First-principles data

With DFT-HSE06, we obtain for CuCsO in I4/mmm, tetragonal a cell volume V (Z = 8) of 600.3 Å³.

With revPBE+D3(BJ), we obtain for CuAu-I ordered GaInAs<sub>2</sub> in P-4m2, tetragonal a cell volume V of 101.3 Å³ and a number of atoms in the cell of 4.

With SevenNet-l3i5 (machine-learned potential), we obtain for SiGe<sub>3</sub>O<sub>8</sub> in Pmm2, orthorhombic a cell volume V of 222.3 Å³, a number of atoms in the cell of 24 and a volume per atom of 9.262 Å³.

With SevenNet-l3i5 (machine-learned potential), we obtain for vanadium monoselenide in Pnma, orthorhombic a cell volume V (8 atoms) of 127.2 Å³ and a volume per atom of 15.90 Å³.

Calculations on ReMo<sub>2</sub>Ba<sub>2</sub>CsO<sub>12</sub> in C2/c, monoclinic with DFT-r2SCAN yield a cell volume V of 1297 Å³, a number of formula units Z of 4 and a volume per atom of 18.01 Å³.

Calculations on W<sub>2</sub>V<sub>2</sub>CN<sub>3</sub> in Pmm2, orthorhombic with SOGGA yield a cell volume V of 74.59 Å³ and a number of atoms in the cell of 8.

With r²SCAN+rVV10, we obtain for KHSO<sub>5</sub>·H<sub>2</sub>O in C2/c, monoclinic a cell volume V (Z = 8) of 1007 Å³.

With DFT-r2SCAN, we obtain for CoFeGdSi<sub>2</sub> in I-4m2, tetragonal a cell volume V of 149.5 Å³ and a number of formula units Z of 2.

Calculations on Lu<sub>4</sub>SnC<sub>2</sub>Bi in P-6m2, hexagonal with PET-OMat-S (machine-learned potential) yield a cell volume V of 168.9 Å³ and a number of formula units Z of 1.

With PET-OMat-S (machine-learned potential), we obtain for Al<sub>2</sub>CuCo in P4/mmm, tetragonal a cell volume V of 49.76 Å³ and a number of formula units Z of 1.

With r²SCAN+rVV10, we obtain for HfNaRbS<sub>3</sub> in C2/c, monoclinic a cell volume V of 636.5 Å³ and a number of atoms in the cell of 24.

With SCAN+rVV10, we obtain for BaTiP2 in Cmcm a cell volume V (16 atoms) of 385.1 Å³.

Calculations on argyrodite Li<sub>6</sub>PO<sub>5</sub>Cl with DFT (LDA) yield a cell volume V of 542.5 Å³ and a number of formula units Z of 4.

Calculations on iron tetrafluoride in P1, triclinic with r²SCAN+U yield a cell volume V of 187.5 Å³ and a number of formula units Z of 3.

With DFT-HSE06, we obtain for Zn<sub>6</sub>CuRuSr<sub>2</sub> in C2/m, monoclinic a cell volume V of 426.7 Å³ and a number of atoms in the cell of 20.

Calculations on Li2AgAuZrS4 in I222 with TM yield a cell volume V (18 atoms) of 380.1 Å³.